When ZnAgTi (P6̄m2) is calculated with DFT-PBEsol, the lowest ω_opt(Γ) (< 0 if imaginary) is 43.30 cm-1.
When hexagonal cadmium(II) selenide ((112̄0) biaxial strain, ε = +1.6%) is calculated with DFT-PBEsol, the lowest ω_opt(Γ) (< 0 if imaginary) is 32.98 cm-1, the average κL at room temperature is 8.208 W/m-K, the κL perpendicular to c at room temperature is 7.885 W/m-K, the c-axis κ_lat at room temperature is 8.854 W/m-K and the direction-averaged lattice contribution to the thermal conductivity at room temperature with every element isotopically pure is 8.428 W/m-K. Measurements on unstrained CdSe (hexagonal, P63mc) find a thermal conductivity of 6.9 W/(m K) (single crystal, along c). Measurements on unstrained CdSe (hexagonal, point group 6mm, P63mc) find a thermal conductivity of 6.2 W/(m K) (single crystal, in the basal plane, 293 K). Measurements on unstrained CdSe (wurtzite, P63mc) find a thermal conductivity of 6.2 W/(m K) (single crystal).
When BaInGaTe4 (P-42m) is calculated with DFT-r2SCAN, the lowest ω_opt(Γ) (< 0 if imaginary) is 31.80 cm-1.
We ran PET-MAD-S 1.6 (machine-learned potential) on Al₆SbAs₅ (Cm) (at the lattice parameters of Ga₆SbAs₅) and found that its lowest ω_opt(Γ) (< 0 if imaginary) is 42.59 cm-1.
We ran rVV10 on V₂Se (P4/nmm) and found that its lowest ω_opt(Γ) (< 0 if imaginary) is 44.16 cm-1.
We ran DFT-PBEsol on SnTiZr (P4/nmm) and found that its lowest ω_opt(Γ) (< 0 if imaginary) is 83.81 cm-1, its phonon-limited in-plane resistivity ρab at room temperature is 30.24 μΩ·cm, its phonon-limited electrical resistivity ρc at room temperature is 122.5 μΩ·cm, its e-ph coupling constant is 0.390 and its electron MFP at room temperature is 3.575 nm.
We ran DFT-HSE06 on scandium orthoaluminate (ScAlO₃) (P2₁/m) and found that its lowest ω_opt(Γ) (< 0 if imaginary) is 126.4 cm-1.
We ran HISS on PtRh₂ (Immm) and found that its lowest ω_opt(Γ) (< 0 if imaginary) is 129.5 cm-1.